Calculated properties

At the r2SCAN+U level, FePO4·H2O (#15) shows a ρ_calc of 3.19 g/cm^3.
At the r2SCAN meta-GGA level, BaCr2O4 (#11) shows a ρ_calc of 5.40 g/cm^3, an energy above the convex hull of competing phases of -61 meV per atom and a cohesive energy (E_coh) of 5.54 eV atom⁻¹. In the lab, BaCr2O4 (orthorhombic) shows a density of 4.9 g/cm³.
At the r2SCAN meta-GGA level, La3HgN (#74) shows a ρ_calc of 7.87 g/cm^3, a cohesive energy (E_coh) of 4.35 eV atom⁻¹ and a DOS at the Fermi level of 0.47 per eV per atom.
According to DFT (PBE), ZrNb5Sn2 (#115) has a ρ_calc of 8.51 g/cm^3, an energy above the convex hull of competing phases of 62 meV per atom, a cohesive energy (E_coh) of 6.11 eV atom⁻¹ and a DOS at the Fermi level of 1.58 per eV per atom.
At the r2SCAN meta-GGA level, VMoN2 (#194) shows a ρ_calc of 7.88 g/cm^3, a cohesive energy (E_coh) of 5.90 eV atom⁻¹ and a DOS at the Fermi level of 0.271 per eV per atom.
According to r2SCAN meta-GGA, GdNi3B2 (#191) has a ρ_calc of 8.82 g/cm^3, an energy above the convex hull of competing phases of 80 meV per atom, a cohesive energy (E_coh) of 5.48 eV atom⁻¹ and a DOS at the Fermi level of 0.56 per eV per atom.
According to r2SCAN meta-GGA, VO2(B) has a ρ_calc of 4.07 g/cm^3, an energy above the convex hull of competing phases of -17 meV per atom, a cohesive energy (E_coh) of 6.09 eV atom⁻¹ and a DOS at the Fermi level of 0.29 per eV per atom. Experiment gives it a density of 4.05 g/cm³ (VO2(B)). Experiment gives VO2 (monoclinic, P21/c) a cohesive energy of 5.9241 eV per atom (0 K).
According to r2SCAN+rVV10, Rb2HgTe2 (Ibam) has a ρ_calc of 5.08 g/cm^3, an energy above the convex hull of competing phases of -36 meV per atom and a cohesive energy (E_coh) of 2.39 eV atom⁻¹.